First-principles data

PBEsol gives Mg2S3TeZn2 [No. 47] a volume of the unit cell of 148.3 Å³ and a number of formula units Z of 1.
SevenNet-0 (machine-learned potential) predicts that CORb [No. 69] has a volume of the unit cell of 546.8 Å³ and a number of formula units Z of 8.
PBE gives cinnabar mercuric telluride a volume of the unit cell (Z = 3) of 202.8 Å³.
PBEsol predicts that C3Si [No. 44] has a volume of the unit cell of 145.7 Å³, a number of formula units Z of 4 and a volume per atom of 9.104 Å³.
PBE predicts that Sm4Fe3B6 [R-3m] has a volume of the unit cell (hexagonal axes, 39 atoms) of 558.1 Å³.
r²SCAN+U+rVV10 gives cobaltic oxide [No. 12] a volume of the unit cell (20 atoms) of 190.6 Å³.
PET-OMat-S (machine-learned potential) gives AuPb4Rh [No. 97] a volume of the unit cell of 296.2 Å³ and a number of atoms in the cell of 12.
PBE gives CuZr [R-3m] a volume of the unit cell (hexagonal axes) of 110.9 Å³ and a number of atoms in the cell of 6.
PBEsol predicts that KRbZrClI3Br2 [P1] has a volume of the unit cell (9 atoms) of 328.4 Å³.
PBE predicts that CaN3Th2 [No. 164] has a volume of the unit cell of 102.3 Å³, a number of atoms in the cell of 6 and a volume per atom of 17.05 Å³.
r²SCAN+rVV10 gives AgBr6In2Sb [No. 225] a volume of the unit cell of 1324 Å³ and a number of formula units Z of 4.
GFN1-xTB (tight binding) predicts that β-Sn [I41/amd] has a volume of the unit cell (4 atoms) of 88.91 Å³.
PET-OMat-S (machine-learned potential) gives BaCaCdP2 [Cmc21] a volume of the unit cell (20 atoms) of 540.9 Å³.
HSE12 gives Hf2Si [Pnma] a volume of the unit cell (12 atoms) of 229.8 Å³.
r2SCAN gives ClCoHO [No. 186] a volume of the unit cell of 100.3 Å³ and a number of formula units Z of 2.
HSE06 predicts that Hf3O12Sc4 [No. 146] has a volume of the unit cell (hexagonal axes, 57 atoms) of 656.1 Å³.
r2SCAN predicts that BiGa2In9 [No. 123] has a volume of the unit cell (12 atoms) of 307.6 Å³.
r2SCAN gives VAs2 [C2/m] a volume of the unit cell (Z = 4) of 192.1 Å³ and a volume per atom of 16.01 Å³.
PBEsol gives LaAg2Al2 [I4/mmm] a volume of the unit cell (Z = 2) of 209.0 Å³ and a volume per atom of 20.90 Å³.
rVV10 predicts that O5S2Sm2Ti2 [No. 139] has a volume of the unit cell (Z = 2) of 346.9 Å³.
PBEsol predicts that As2In4PSb [No. 121] has a volume of the unit cell of 462.6 Å³ and a number of atoms in the cell of 16.
PBEsol predicts that Mo2NbSi6 [No. 21] has a volume of the unit cell of 244.6 Å³ and a number of atoms in the cell of 18.
rigid-ion Morse (force field) gives BaO6SrZr2 [No. 123] a volume of the unit cell (10 atoms) of 145.8 Å³.
PBE predicts that Cu2O2Sr [No. 141] has a volume of the unit cell (20 atoms) of 303.9 Å³ and a volume per atom of 15.20 Å³.